Calculated properties

r2SCAN run on Rb2NaZrOF5 (I4mm) finished: field gradient Vzz (Rb) = -2.86 ×10²¹ V/m², field gradient's asymmetry (Rb) = 0.88, quadrupole coupling size (Rb) = 9.23 MHz, highest NQR line (Rb) = 5.17 MHz, field gradient Vzz (Na) = -0.53 ×10²¹ V/m², field gradient's asymmetry (Na) = 0.00
r2SCAN run on Y2Si4CN6 (P21/c) finished: field gradient Vzz (C) = 0.29 ×10²¹ V/m², field gradient's asymmetry (C) = 0.56
r2SCAN run on Zr3Be2B4 (C2/m) finished: field gradient Vzz (Be) = 0.20 ×10²¹ V/m², field gradient's asymmetry (Be) = 0.56, quadrupole coupling size (Be) = 0.262 MHz, highest NQR line (Be) = 0.138 MHz
r2SCAN run on intermetallic Y2RhAl3 (P63/mmc) finished: field gradient Vzz (Y) = 3.10 ×10²¹ V/m², field gradient's asymmetry (Y) = 0.00, field gradient Vzz (Rh) = 3.02 ×10²¹ V/m², field gradient's asymmetry (Rh) = 0.00, field gradient Vzz (Al) = -1.71 ×10²¹ V/m², field gradient's asymmetry (Al) = 0.30
r2SCAN run on RaSrGdBiO6 (C2/c) finished: field gradient Vzz (Gd) = -5.08 ×10²¹ V/m², field gradient's asymmetry (Gd) = 0.42, quadrupole coupling size (Gd) = 156 MHz, highest NQR line (Gd) = 80.3 MHz, field gradient Vzz (Bi) = -4.56 ×10²¹ V/m², field gradient's asymmetry (Bi) = 0.05
r2SCAN run on NbVCP (P63mc) finished: field gradient Vzz (Nb) = 1.27 ×10²¹ V/m², field gradient's asymmetry (Nb) = 0.00, quadrupole coupling size (Nb) = 9.82 MHz, highest NQR line (Nb) = 1.64 MHz, field gradient Vzz (V) = 0.27 ×10²¹ V/m², field gradient's asymmetry (V) = 0.00
r2SCAN+U run on Rb2AgFeF6 (rubidium silver iron fluoride) (Fm-3m) finished: field gradient Vzz (Rb) = 0.00 ×10²¹ V/m², field gradient Vzz (Ag) = 0.128 ×10²¹ V/m², field gradient's asymmetry (Ag) = 0.00, field gradient Vzz (Fe) = -0.014 ×10²¹ V/m², field gradient's asymmetry (Fe) = 0.00, field gradient Vzz (F) = 7.96 ×10²¹ V/m²
r2SCAN+U+rVV10 run on NaScVBr6 (P-31c) finished: field gradient Vzz (Na) = -0.153 ×10²¹ V/m², field gradient's asymmetry (Na) = 0.00, quadrupole coupling size (Na) = 0.384 MHz, highest NQR line (Na) = 0.192 MHz, field gradient Vzz (Sc) = 0.053 ×10²¹ V/m², field gradient's asymmetry (Sc) = 0.00
r2SCAN run on HfZrSbAs (P-3m1) finished: field gradient Vzz (Hf) = -6.80 ×10²¹ V/m², field gradient's asymmetry (Hf) = 0.00, quadrupole coupling size (Hf) = 554 MHz, highest NQR line (Hf) = 119 MHz, field gradient Vzz (Zr) = -2.06 ×10²¹ V/m², field gradient's asymmetry (Zr) = 0.00
r2SCAN run on intermetallic Pd8Al2Sn (C2/m) finished: field gradient Vzz (Al) = 1.21 ×10²¹ V/m², field gradient's asymmetry (Al) = 0.79, quadrupole coupling size (Al) = 4.30 MHz, highest NQR line (Al) = 1.18 MHz, field gradient Vzz (Sn) = -10.8 ×10²¹ V/m², field gradient's asymmetry (Sn) = 0.14
r2SCAN run on Ti4MoN4 (titanium molybdenum nitride) (I4/m) finished: field gradient Vzz (Ti) = 0.97 ×10²¹ V/m², field gradient's asymmetry (Ti) = 0.69, quadrupole coupling size (Ti) = 5.79 MHz, highest NQR line (Ti) = 1.18 MHz, field gradient Vzz (Mo) = -1.71 ×10²¹ V/m², field gradient's asymmetry (Mo) = 0.00
r2SCAN run on intermetallic BaCaPd (P21/m) finished: field gradient Vzz (Ba) = -6.43 ×10²¹ V/m², field gradient's asymmetry (Ba) = 0.76, quadrupole coupling size (Ba) = 36.7 MHz, highest NQR line (Ba) = 20.1 MHz, field gradient Vzz (Ca) = 2.90 ×10²¹ V/m², field gradient's asymmetry (Ca) = 0.17